monoclinic Sr8GaAl2 intermetallic (C2/m) / DFT-r2SCAN / formation energy from the elements -0.17 eV atom⁻¹